DFT (PBEsol) run on In2Mg3S6 (R3) finished: cell volume (hexagonal axes) = 802.9 Å³, number of atoms in the cell = 33
DFT (r2SCAN) run on ZnMg2Se2S (Cmc2_1) finished: cell volume (Z = 4) = 572.9 Å³
DFT (PBEsol) run on Au6Pd2Cr (C2/m) finished: cell volume (Z = 2) = 289.6 Å³, volume per atom = 16.09 Å³
DFT (r2SCAN) run on LaAsN2 (P2_1/c) finished: cell volume = 261.4 Å³, number of atoms in the cell = 16
DFT (r2SCAN) run on AgLaPbSeTe2 (Cmcm) finished: cell volume (Z = 4) = 730.2 Å³
DFT (PBEsol) run on Zn4SeS2Te (I-4) finished: cell volume = 351.2 Å³, number of formula units Z = 2
PET-MAD-S 1.6+D3(BJ) (machine-learned potential) run on Na4ZrCO6 (C2) finished: cell volume = 330.6 Å³, number of formula units Z = 2
DFT (r2SCAN) run on Sr2NiScPO3 (P4/nmm) finished: cell volume (16 atoms) = 247.8 Å³
rev-vdW-DF2 run on BaSr2CaSe4 (P2/m) finished: cell volume = 251.2 Å³, number of formula units Z = 1, volume per atom = 31.41 Å³
r2SCAN+rVV10 run on TiScO (P4/nmm) finished: cell volume (Z = 2) = 79.38 Å³
DFT (r2SCAN) run on L12 titanium trialuminide (Pm-3m) finished: cell volume (Z = 1) = 61.91 Å³
DFT (PBE) run on beta1-Cu3Al (Fm-3m) finished: cell volume (16 atoms) = 201.7 Å³
DFT-LDA run on KBaHgSb (P-43m) finished: cell volume (Z = 4) = 515.7 Å³
AM05 run on Cu4NaS4 (P-3m1) finished: cell volume (Z = 1) = 147.1 Å³
r2SCAN+rVV10 run on V2FeSe4 (I-4m2) finished: cell volume (28 atoms) = 581.3 Å³
PET-OMat-S (machine-learned potential) run on B2NSb (P3m1) finished: cell volume = 47.90 Å³, number of atoms in the cell = 4
MACE-MPA-0 (machine-learned potential) run on Pt3MnO6 (Cmmm) (remark: not the ground state) finished: cell volume (Z = 2) = 236.1 Å³
DFT (PBEsol) run on Zr2Te (Cmcm) finished: cell volume = 258.3 Å³, number of formula units Z = 4
DFT (PBEsol) run on Sn2Sc6As (P-62m) finished: cell volume (Z = 1) = 194.3 Å³
DFT (r2SCAN) run on SrZnGaGe2 (I-4m2) finished: cell volume (10 atoms) = 212.4 Å³
DFT (r2SCAN) run on Ti4Pd2Zn5 (P2/m) finished: cell volume (11 atoms) = 169.5 Å³
mBEEF run on AlW2HfN4 (P3m1) finished: cell volume (Z = 1) = 94.91 Å³, volume per atom = 11.86 Å³
DFT (r2SCAN) run on BC8 silicon finished: cell volume (16 atoms) = 293.2 Å³, volume per atom = 18.32 Å³
DFT (r2SCAN) run on RhRuLiSb (P4/nmm) finished: cell volume = 115.0 Å³, number of formula units Z = 2